First-principles data

When AgCuBr4 [C2/c] is calculated with rev-vdW-DF2, the conventional cell volume is 614.6 Å³ and the number of atoms in the cell is 24. When CaIn2Sb [P4/mmm] is calculated with r²SCAN, the conventional cell volume (Z = 1) is 108.6 Å³. We ran r²SCAN+rVV10 on Si<sub>2</sub>Te<sub>3</sub> [C2/m, no. 12] and found that its conventional cell volume is 688.0 Å³, its number of formula units Z is 4 and its volume per atom is 34.40 Å³. When L12 VIr<sub>3</sub> is calculated with revPBE, the conventional cell volume is 56.81 Å³ and the number of formula units Z is 1. We ran HSE12 on Ta<sub>3</sub>W<sub>3</sub>Ti<sub>2</sub> [Immm, no. 71] and found that its conventional cell volume is 269.4 Å³, its number of atoms in the cell is 16 and its volume per atom is 16.84 Å³. We ran LDA on Pd<sub>3</sub>AlPb<sub>2</sub>I<sub>2</sub> [Imm2, no. 44] and found that its conventional cell volume is 394.3 Å³ and its number of atoms in the cell is 16. We ran r²SCAN+rVV10 on Co<sub>3</sub>Ni [Pmmn, no. 59] and found that its conventional cell volume (Z = 2) is 83.94 Å³ and its volume per atom is 10.49 Å³. We ran PET-OMat-S (machine-learned potential) on tetragonal K<sub>2</sub>SnCl<sub>6</sub> and found that its conventional cell volume (Z = 2) is 546.0 Å³ and its volume per atom is 30.33 Å³. When RuPtZnAl [F-43m, no. 216] is calculated with r²SCAN, the conventional cell volume (Z = 4) is 217.3 Å³. We ran r²SCAN on AlGa<sub>2</sub>As<sub>3</sub> [P3m1, no. 156] and found that its conventional cell volume is 136.9 Å³ and its number of atoms in the cell is 6. We ran r²SCAN+rVV10 on Zr<sub>2</sub>N [I4<sub>1</sub>/amd, no. 141] and found that its conventional cell volume (12 atoms) is 195.6 Å³ and its volume per atom is 16.30 Å³. We ran r²SCAN on YBiCu2S4 [P3m1] and found that its conventional cell volume is 167.5 Å³, its number of formula units Z is 1 and its volume per atom is 20.94 Å³. When ZrAgSn [P63mc] is calculated with MS-PBEl, the conventional cell volume is 122.9 Å³ and the number of formula units Z is 2. We ran r²SCAN on fcc Pr and found that its conventional cell volume is 146.4 Å³, its number of atoms in the cell is 4 and its volume per atom is 36.60 Å³. We ran r²SCAN+U+rVV10 on AgFeCl<sub>3</sub> [C2/m, no. 12] and found that its conventional cell volume (Z = 4) is 420.4 Å³. We ran HSE06 on Cs<sub>3</sub>PSe<sub>3</sub> [R3m, no. 160] and found that its conventional cell volume (hexagonal axes) is 819.2 Å³ and its number of formula units Z is 3.